[r²SCAN] Re2FeNi12Rh8B6 (space group Fm-3m), (111) surface plane, slab: large: r²SCAN adsorption energy of H2O = -0.60 eV, r²SCAN adsorption energy of NH3 = -1.06 eV, r²SCAN relative adsorption energy ΔΔE_ads(H2O − NH3) = 0.45 eV
[r²SCAN] MnCo5 (space group P-62m), (0001) surface plane: r²SCAN adsorption energy of H2O = -0.63 eV, r²SCAN adsorption energy of NH3 = -0.84 eV, r²SCAN relative adsorption energy ΔΔE_ads(H2O − NH3) = 0.216 eV